DFT results

r²SCAN run on monoclinic Fe₃Al₃O₆(BO₃)₂ (P2₁/m, #11) finished: unit cell volume (Z = 2) = 387.2 Å³
r²SCAN run on WPtGe (Pnma) (remark: doubtful: the cell's symmetry or starting geometry may have kept it from a lower structure) finished: unit cell volume (Z = 4) = 182.4 Å³, volume per atom = 15.20 Å³
r2SCANh run on BaMn2SbP (I4mm) finished: unit cell volume = 251.6 Å³, number of atoms in the cell = 10
r²SCAN run on tetragonal BaRh₂Sn₂ (I4/mmm, #139) finished: unit cell volume = 242.9 Å³, number of formula units Z = 2